Calculated properties

- Mn₄ScZr [F4̄3m]: PBEsol+DMFT electronic heat capacity coefficient γ 49.356 mJ/(mol K²)
- Gd2Zr2O7 [Fd-3m]: DFT (r2SCAN) vibrational entropy (50 K) 25 J/(mol K), vibrational entropy (100 K) 75 J/(mol K), vibrational entropy (200 K) 173 J/(mol K), vibrational entropy (298 K) 253 J/(mol K), vibrational entropy (600 K) 422 J/(mol K), vibrational entropy (1000 K) 557 J/(mol K)
- Cr3FeAl2 [P4mm]: DFT (r2SCAN) energy above hull 130 meV/atom, cohesive energy 3.77 eV/atom, states at Fermi level 0.40 per eV per atom, unenhanced Sommerfeld coefficient 5.70 mJ/(mol K²), density 5.61 g/cm³
- Au₂BaSe₄Sn [I222]: r2SCAN+rVV10 isochoric heat capacity (50 K) 103.2 J/(mol K), isochoric heat capacity (100 K) 154.4 J/(mol K), isochoric heat capacity (200 K) 184.8 J/(mol K), isochoric heat capacity (298 K) 192.8 J/(mol K), isochoric heat capacity (600 K) 197.6 J/(mol K), isochoric heat capacity (1000 K) 199.2 J/(mol K)
- Ca3Mg2 [P4/mbm]: DFT (r2SCAN) energy above hull 51 meV/atom, cohesive energy 1.96 eV/atom, states at Fermi level 0.93 per eV per atom, unenhanced Sommerfeld coefficient 11.00 mJ/(mol K²), density 1.60 g/cm³
- Mg₈Pt₆Sb [R3̄]: DFT (r2SCAN) energy above hull 109 meV/atom, cohesive energy 4.08 eV/atom, states at Fermi level 0.41 per eV per atom, unenhanced Sommerfeld coefficient 14.7 mJ/(mol K²), density 8.83 g/cm³, formation energy with spin-orbit coupling -0.686 eV/atom
- CoIr₂Zr [P4/mmm], (100)-plane biaxial strain: -3.6%: PBEsol+DMFT electronic heat capacity coefficient γ 10.480 mJ/(mol K²)
- Cr₂Fe₅ [I4/mmm]: DFT (r2SCAN) energy above hull 78 meV/atom, cohesive energy 4.25 eV/atom, states at Fermi level 0.58 per eV per atom, unenhanced Sommerfeld coefficient 9.52 mJ/(mol K²), density 7.53 g/cm³
- Ni₃O₈SbZn₂ [R3̄m]: r2SCAN+U energy above hull 0.0 meV/atom, states at Fermi level 0.18 per eV per atom, unenhanced Sommerfeld coefficient 5.9 mJ/(mol K²), density 6.15 g/cm³, formation energy with spin-orbit coupling -1.487 eV/atom
- BaLaMnNbO₆ [P1]: r2SCAN+U vibrational entropy (50 K) 20 J/(mol K), vibrational entropy (100 K) 68 J/(mol K), vibrational entropy (200 K) 164 J/(mol K), vibrational entropy (298 K) 240 J/(mol K), vibrational entropy (600 K) 396 J/(mol K), vibrational entropy (1000 K) 520 J/(mol K)
- Al₃CrGe₂Hf₃ [P6̄2m]: DFT (r2SCAN) energy above hull 103 meV/atom, cohesive energy 5.00 eV/atom, states at Fermi level 0.68 per eV per atom, unenhanced Sommerfeld coefficient 14.31 mJ/(mol K²), density 8.87 g/cm³, formation energy with spin-orbit coupling -0.439 eV/atom
- AlC₂V₃ [P6₃/mmc]: PBEsol+DMFT at 600 K with a fixed double counting magnetic ions' share of the states at the poorer edge of the gap by DMFT, taken as 0 if there is no gap or a wide band sets it 0.00 %, electronic heat capacity coefficient by DMFT 8.04 mJ/(mol K²)
- Ga₂MgZn₂ [I4/mmm]: DFT (r2SCAN) energy above hull 57 meV/atom, cohesive energy 2.11 eV/atom, states at Fermi level 0.20 per eV per atom, unenhanced Sommerfeld coefficient 2.35 mJ/(mol K²), density 5.65 g/cm³
- amorphous Fe36Co34B30: DFT (r2SCAN) (remark: a learned potential made the glass) vibrational entropy at 300 K 2.68 k_B per atom, zero-point energy 56.2 meV/atom
- Ba₃O₉Pt₂ [R3̄c]: DFT (r2SCAN) energy above hull 68 meV/atom, cohesive energy 4.70 eV/atom, states at Fermi level 0.29 per eV per atom, unenhanced Sommerfeld coefficient 9.7 mJ/(mol K²), density 7.76 g/cm³, formation energy with spin-orbit coupling -1.640 eV/atom
- Au₄Cr [I4/m]: DFT (r2SCAN) isochoric heat capacity (50 K) 66.0 J/(mol K), isochoric heat capacity (100 K) 102.0 J/(mol K), isochoric heat capacity (200 K) 118.0 J/(mol K), isochoric heat capacity (298 K) 121.5 J/(mol K), isochoric heat capacity (600 K) 124.0 J/(mol K), isochoric heat capacity (1000 K) 124.5 J/(mol K)
- Au₂Cu₅Ga₂ [P1̄]: DFT (r2SCAN) energy above hull 80 meV/atom, cohesive energy 3.59 eV/atom, states at Fermi level 0.25 per eV per atom, unenhanced Sommerfeld coefficient 5.22 mJ/(mol K²), density 11.17 g/cm³, formation energy with spin-orbit coupling -0.037 eV/atom
- BiLaPd₄ [F4̄3m]: DFT (r2SCAN) energy above hull 104 meV/atom, cohesive energy 4.33 eV/atom, states at Fermi level 1.22 per eV per atom, unenhanced Sommerfeld coefficient 17.28 mJ/(mol K²), density 10.97 g/cm³, formation energy with spin-orbit coupling -0.552 eV/atom
- C₄TaTi₃ [Cmmm]: DFT (r2SCAN) isochoric heat capacity (50 K) 10.4 J/(mol K), isochoric heat capacity (100 K) 41.6 J/(mol K), isochoric heat capacity (200 K) 100.8 J/(mol K), isochoric heat capacity (298 K) 139.2 J/(mol K), isochoric heat capacity (600 K) 180.0 J/(mol K), isochoric heat capacity (1000 K) 192.0 J/(mol K)
- AgKTe [P6₃/mmc]: r2SCAN+rVV10 isochoric heat capacity (50 K) 42.0 J/(mol K), isochoric heat capacity (100 K) 63.0 J/(mol K), isochoric heat capacity (200 K) 71.4 J/(mol K), isochoric heat capacity (298 K) 73.2 J/(mol K), isochoric heat capacity (600 K) 74.4 J/(mol K), isochoric heat capacity (1000 K) 74.7 J/(mol K)
- NiIn2 [Fddd]: DFT (r2SCAN) energy above hull 35 meV/atom, cohesive energy 3.31 eV/atom, states at Fermi level 0.36 per eV per atom, unenhanced Sommerfeld coefficient 2.55 mJ/(mol K²), density 8.74 g/cm³
- AgAl₂CrIr₂Ti₂ [P4̄m2]: DFT (r2SCAN) energy above hull 78 meV/atom, cohesive energy 5.29 eV/atom, states at Fermi level 0.43 per eV per atom, unenhanced Sommerfeld coefficient 8.16 mJ/(mol K²), density 9.93 g/cm³, formation energy with spin-orbit coupling -0.640 eV/atom
- NbAs [P-6m2]: DFT (r2SCAN) vibrational entropy (50 K) 2.6 J/(mol K), vibrational entropy (100 K) 13.6 J/(mol K), vibrational entropy (200 K) 37.6 J/(mol K), vibrational entropy (298 K) 55.0 J/(mol K), vibrational entropy (600 K) 88.4 J/(mol K), vibrational entropy (1000 K) 113.4 J/(mol K)
- CoFe₂Ga [F4̄3m]: r2SCAN, quasi-harmonic to first order, at constant pressure, with the electrons' part, if any heat capacity at constant pressure at 300 K by r2SCAN 97.2 J/(mol K)
- NbCrSi [P-62m]: DFT (r2SCAN) energy above hull 13 meV/atom, cohesive energy 5.33 eV/atom, states at Fermi level 0.48 per eV per atom, unenhanced Sommerfeld coefficient 3.42 mJ/(mol K²), density 6.53 g/cm³; vs expt.: density = 6.6 g/cm³ (Fe2P type, direct density measurement)
- amorphous Se-Ga-Ge (25 at.% Ga and 14 at.% Ge, balance Se): r2SCAN+rVV10 (remark: a learned potential made the glass) vibrational entropy at 300 K 4.61 k_B per atom, zero-point energy 28.4 meV/atom
- Al₂IrRh [P4/mmm]: DFT (r2SCAN) energy above hull 0.0 meV/atom, cohesive energy 6.04 eV/atom, states at Fermi level 0.30 per eV per atom, unenhanced Sommerfeld coefficient 2.84 mJ/(mol K²), density 10.89 g/cm³, formation energy with spin-orbit coupling -1.088 eV/atom
- Ba₃Cd₄La [P4/mmm]: DFT (r2SCAN) energy above hull 5 meV/atom, cohesive energy 2.14 eV/atom, states at Fermi level 0.62 per eV per atom, unenhanced Sommerfeld coefficient 11.68 mJ/(mol K²), density 5.80 g/cm³
- Au₂NiSn₄ [R3̄m]: PBEsol+DMFT electronic heat capacity coefficient γ 8.057 mJ/(mol K²)
- Ni₂W [Immm]: DFT-PBEsol lowest optical phonon at the zone centre (negative if imaginary) 144.3 cm⁻¹, mean linear thermal expansion coefficient at 300 K 7.533 10⁻⁶/K, mean Grüneisen parameter at 300 K 1.927, heat capacity at constant pressure at 300 K 71.76 J/(mol K), entropy at 298.15 K 90.15 J/(mol K)
- Ge₂IrNi [Pmn2₁]: DFT (r2SCAN) energy above hull 0.0 meV/atom, cohesive energy 5.22 eV/atom, states at Fermi level 0.16 per eV per atom, unenhanced Sommerfeld coefficient 1.52 mJ/(mol K²), density 11.27 g/cm³, formation energy with spin-orbit coupling -0.328 eV/atom
- MoInSn [Fddd]: DFT (r2SCAN) energy above hull 103 meV/atom, cohesive energy 3.69 eV/atom, states at Fermi level 0.48 per eV per atom, unenhanced Sommerfeld coefficient 3.42 mJ/(mol K²), density 8.58 g/cm³, formation energy with spin-orbit coupling 0.077 eV/atom